DFT results

Compound, Symmetry, System, Method, Remark, Lowest plasmon energy (best-conducting or mean polarization) [eV]
CaZnGa, P-6m2, "wavelength: 633, thickness: 10", "PBEsol, for the best-conducting or the mean polarisation", -, 12.03
YTaB4, Cmmm, -, "r2SCAN, for the best-conducting or the mean polarisation", -, 20.88
Cs4PtAu3, P-6m2, -, "r2SCAN+rVV10, for the best-conducting or the mean polarisation", -, 4.27
HfZrN2, R-3m, -, "r2SCAN, for the best-conducting or the mean polarisation", -, 3.37
ScGa2Al3, P4/mmm, "wavelength: 633, thickness: 10", "PBEsol, for the best-conducting or the mean polarisation", -, 14.55
TaSi2, I4/mmm, -, "r2SCAN+rVV10, for the best-conducting or the mean polarisation", above a zero of ε1 at 1.41 eV that is too damped to count, 20.90
BaIn2Ga2, I4/mmm, "wavelength: 633, thickness: 10", "r2SCAN, for the best-conducting or the mean polarisation", -, 11.37
Ba2PtCu, P6_3/mmc, "wavelength: 633, thickness: 10", "PBEsol, for the best-conducting or the mean polarisation", -, 7.02
Lu6SbTe5, P-3m1, -, "r2SCAN+rVV10, for the best-conducting or the mean polarisation", above a zero of ε1 at 1.99 eV that is too damped to count, 17.19
YSe2S, Cmcm, -, "r2SCAN+rVV10, for the best-conducting or the mean polarisation", -, 3.49
MgAuGa, Pnma, -, "r2SCAN, for the best-conducting or the mean polarisation", -, 12.59
PtSeI, P4_2/mmc, -, "r2SCAN+rVV10, for the best-conducting or the mean polarisation", -, 18.12
Li5PtBi2, P-4m2, "wavelength: 633, thickness: 10", "r2SCAN, for the best-conducting or the mean polarisation", above a zero of ε1 at 1.47 eV that is too damped to count, 12.60
YPtP, P-6m2, -, "r2SCAN, for the best-conducting or the mean polarisation", -, 17.49
Rb2Au3, Immm, -, "r2SCAN, for the best-conducting or the mean polarisation", above a zero of ε1 at 1.11 eV that is too damped to count, 6.54
Na2Au, Pnma, -, "r2SCAN, for the best-conducting or the mean polarisation", -, 7.41
Y2Mo3Sn4, P2_1/c, "wavelength: 190, thickness: 10", "r2SCAN, for the best-conducting or the mean polarisation", above a zero of ε1 at 0.11 eV that is too damped to count, 16.64
SrCaInN, Cmcm, -, "r2SCAN+rVV10, for the best-conducting or the mean polarisation", above a zero of ε1 at 0.31 eV that is too damped to count, 10.85
BaCdBiP, P4/nmm, -, "r2SCAN+rVV10, for the best-conducting or the mean polarisation", -, 12.00
NiBeSi, F-43m, -, "r2SCAN, for the best-conducting or the mean polarisation", above a zero of ε1 at 3.60 eV that is too damped to count, 18.64
PtSbTe, P213, -, "r2SCAN, for the best-conducting or the mean polarisation", -, 18.35
BaTl2In2, I4/mmm, -, "r2SCAN, for the best-conducting or the mean polarisation", -, 10.32
CaPdAs, Pnma, -, "r2SCAN, for the best-conducting or the mean polarisation", -, 1.87
LuRh6SiAs3, P-6m2, -, "r2SCAN, for the best-conducting or the mean polarisation", -, 23.36